1. SrBi2S4 in Cmcm: r2SCAN+D3(BJ) volume of the unit cell 726.2 Å³, number of formula units Z 4